Computed values

When MgLuNO (Pmma) is calculated with DD-RSH-CAM, the calculated minimum direct energy gap is 3.284 eV.

We ran mTASK on C8H18N2O4 (C2/m) (at 1 GPa) and found that its calculated minimum direct energy gap is 6.804 eV.

We ran HSE06 hybrid DFT on ZrTi2S2Se4 (C2/m, #12) and found that its calculated minimum direct energy gap is 0.752 eV.

When RbK4AuSb2 (R-3m, #166) is calculated with HISS, the calculated minimum direct energy gap is 1.917 eV.

When NaScO2 (R-3m) is calculated with HSE06 hybrid DFT, the calculated minimum direct energy gap is 3.329 eV.

We ran HSE06 hybrid DFT on Ba2ZnWO6 (Fm-3m) (+3.6% biaxial strain in the (110) plane, other dimensions held) and found that its calculated minimum direct energy gap is 4.469 eV, its strain energy per atom is 31.63 meV/atom and its average in-plane normal stress (+ tensile, − compressive) is 9.556 GPa.

When AgH4WNS4 (I-4, #82) is calculated with HSE06+D3, the calculated minimum direct energy gap is 2.843 eV and the median optical transition energy is 6.311 eV.

When In2AlN3 (I-4m2, #119) (+0.75% (001) biaxial strain) is calculated with HSE06 hybrid DFT, the calculated minimum direct energy gap is 1.539 eV.